Calculated properties

C2 I1 La1 O6 [C2/c, monoclinic] by r2SCAN+rVV10 → net moment per formula unit 0.00 μB
B4 Hf1 O8 [Pnma, orthorhombic] by HSE06 → net moment per formula unit 0.00 μB
Hf2VRu [P4/mmm] by TM (remark: not the ground state) → net moment per formula unit 2.25 μB
disilver tungstate [Pnnm, orthorhombic] by HSE06 → net moment per formula unit 0.00 μB